DFT results

At the PBEsol level, Sc2Ni9Ga (space group P4/mmm) shows a magnetic moment per atom of 0.1 Bohr magnetons per atom.
According to r2SCAN+U, Mn3In2Sb3O14 (space group C2/m) has a magnetic moment per atom of 0.2 Bohr magnetons per atom.
According to r2SCAN, MnPd9Pt2 (space group P4/mmm) has a magnetic moment per atom of 0.6 Bohr magnetons per atom.
Experiment gives FePt3 (disordered, Fm-3m) a saturation moment per atom of 1 μB (disordered by plastic deformation, 24.9 at.% Fe). At the r2SCAN level, FePt$_{3}$ (space group I4/mmm) shows a magnetic moment per atom of 1.1 Bohr magnetons per atom.
At the r2SCAN level, MnNiP (space group P$\bar{6}$2m) shows a magnetic moment per atom of 0.0 Bohr magnetons per atom.
At the PBEsol level, Sc$_{3}$Ir$_{4}$Al (space group P4/mmm) shows a magnetic moment per atom of 0.0 Bohr magnetons per atom.
At the HSE06 level, BaZn(CO3)F2 (space group P63/m) shows a magnetic moment per atom of 0.0 Bohr magnetons per atom.
According to r2SCAN+U+rVV10, Hg3MoTe2F6 (space group C2/m) has a magnetic moment per atom of 0.2 Bohr magnetons per atom.
According to HISS, MnCo$_{3}$Ga$_{4}$ (space group P4/mmm) (+1% uniaxial strain parallel to [001]) has a magnetic moment per atom of 1.0 Bohr magnetons per atom.
At the r2SCAN level, CsBaHgF$_{6}$ (space group Imma) shows a magnetic moment per atom of 0.0 Bohr magnetons per atom.
According to r2SCAN+U, CuCoIrO$_{6}$ (space group P31c) has a magnetic moment per atom of 0.0 Bohr magnetons per atom.
At the r2SCAN level, Sr$_{2}$LaCu$_{2}$GaO$_{7}$ (space group Ima2) shows a magnetic moment per atom of 0.0 Bohr magnetons per atom.
At the r2SCAN level, Sc$_{6}$SiBi$_{2}$ (space group P$\bar{6}$2m) shows a magnetic moment per atom of 0.4 Bohr magnetons per atom.
According to PBEsol, TaCo$_{6}$Ti$_{5}$ (space group Cmmm) (at p = 10 GPa) (remark: doubtful) has a magnetic moment per atom of 0.2 Bohr magnetons per atom.
According to HSE06+D3, IOF$_{5}$ (space group I4) has a magnetic moment per atom of 0.0 Bohr magnetons per atom.
According to r2SCAN+rVV10, ordered W$_{0.5}$Mo$_{0.5}$S$_{2}$ (space group P$\bar{6}$m2) has a magnetic moment per atom of 0.0 Bohr magnetons per atom.
According to r2SCAN, Ce$_{2}$PtIn$_{8}$ (space group P4/mmm) has a magnetic moment per atom of 0.0 Bohr magnetons per atom.
According to r2SCAN, FeIn2 (space group Fddd) (on the lattice of OsIn2) has a magnetic moment per atom of 0.8 Bohr magnetons per atom.
At the r2SCAN+U+rVV10 level, Cs$_{2}$KCu$_{2}$Cl$_{6}$ (space group C2/m) shows a magnetic moment per atom of 0.1 Bohr magnetons per atom.
At the HSE06 level, MgTeO$_{4}$ (space group P2$_{1}$/c) shows a magnetic moment per atom of 0.0 Bohr magnetons per atom.
According to r2SCAN, Sr$_{2}$Pd$_{2}$O$_{5}$ (space group P2$_{1}$/c) has a magnetic moment per atom of 0.0 Bohr magnetons per atom.
According to r2SCAN+U, BaCo(CO$_{3}$)$_{2}$ (space group P$\bar{1}$) has a magnetic moment per atom of 0.0 Bohr magnetons per atom.
At the PBEsol level, LaYMnRh$_{2}$ (space group Pmmm) (superlattice, 1/1 stacking) shows a magnetic moment per atom of 0.7 Bohr magnetons per atom.
At the r2SCAN level, ZrCo5 (space group P6/mmm) shows a magnetic moment per atom of 1.2 Bohr magnetons per atom.